Computed values

Zr6IrGe2 in P-62m by r2SCAN -> optical dielectric constant (real part, 633 nm) -0.05, dielectric loss factor ε″ at 633 nm wavelength 20
LaPd4Zn2Al in R-3m by r2SCAN -> optical dielectric constant (real part, 633 nm) -11, dielectric loss factor ε″ at 633 nm wavelength 9.9
MgSc3S4 in I4/mmm by r2SCAN -> optical dielectric constant (real part, 633 nm) -4.1, dielectric loss factor ε″ at 633 nm wavelength 2.4
BaAg6Sb2 in P4/mmm by r2SCAN -> optical dielectric constant (real part, 633 nm) -0.75, dielectric loss factor ε″ at 633 nm wavelength 9.3
Mg3Rh3Zn in Cmmm by r2SCAN -> optical dielectric constant (real part, 633 nm) -3.3, dielectric loss factor ε″ at 633 nm wavelength 15
Y2IrAuC in P4/mmm by r2SCAN -> optical dielectric constant (real part, 633 nm) 0.39, dielectric loss factor ε″ at 633 nm wavelength 16
HfCoGa2 in I4mm by r2SCAN -> optical dielectric constant (real part, 633 nm) 10, dielectric loss factor ε″ at 633 nm wavelength 23
YAl3Ge3 in R-3 by r2SCAN -> optical dielectric constant (real part, 633 nm) 14, dielectric loss factor ε″ at 633 nm wavelength 14
Pd5ZnS in P4/mmm by r2SCAN -> optical dielectric constant (real part, 633 nm) -9.3, dielectric loss factor ε″ at 633 nm wavelength 22
DyPt3B in P4mm by r2SCAN -> optical dielectric constant (real part, 633 nm) 1.3, dielectric loss factor ε″ at 633 nm wavelength 37
Li4Pt2CdZn in P-4m2 by r2SCAN -> optical dielectric constant (real part, 633 nm) -14, dielectric loss factor ε″ at 633 nm wavelength 12
La6IrS5 in C2/m by r2SCAN+rVV10 -> optical dielectric constant (real part, 633 nm) -0.18, dielectric loss factor ε″ at 633 nm wavelength 3.3
AlTeSe4 in P2/m by r2SCAN+rVV10 -> optical dielectric constant (real part, 633 nm) 13, dielectric loss factor ε″ at 633 nm wavelength 7.4
Ca2YZn9 in R-3m by r2SCAN -> optical dielectric constant (real part, 633 nm) -17, dielectric loss factor ε″ at 633 nm wavelength 17
Zr2Pt9Ga in P4/mmm by r2SCAN -> optical dielectric constant (real part, 633 nm) 11, dielectric loss factor ε″ at 633 nm wavelength 36
Hf4RhGa3 in Pmm2 by r2SCAN -> optical dielectric constant (real part, 633 nm) -2.4, dielectric loss factor ε″ at 633 nm wavelength 17
MgFe2Rh4Al in P4/mmm by r2SCAN -> optical dielectric constant (real part, 633 nm) 7.1, dielectric loss factor ε″ at 633 nm wavelength 32
TiIr2 in C2/m by r2SCAN -> optical dielectric constant (real part, 633 nm) 15, dielectric loss factor ε″ at 633 nm wavelength 33
ThNbC2 in Pnma by r2SCAN -> optical dielectric constant (real part, 633 nm) 8.2, dielectric loss factor ε″ at 633 nm wavelength 16
Mg2In3Sn4 in C2/m by r2SCAN -> optical dielectric constant (real part, 633 nm) -19, dielectric loss factor ε″ at 633 nm wavelength 32
Nb12RhPt3 in Pmmm by r2SCAN -> optical dielectric constant (real part, 633 nm) -4.9, dielectric loss factor ε″ at 633 nm wavelength 36
Y2MgRh2 in C2/c by r2SCAN -> optical dielectric constant (real part, 633 nm) 1.9, dielectric loss factor ε″ at 633 nm wavelength 18
Y2Pt5Cu2Ga in P4/mbm by r2SCAN -> optical dielectric constant (real part, 633 nm) -1.9, dielectric loss factor ε″ at 633 nm wavelength 24
CaScPt2Ga in I-4m2 by r2SCAN -> optical dielectric constant (real part, 633 nm) 0.15, dielectric loss factor ε″ at 633 nm wavelength 11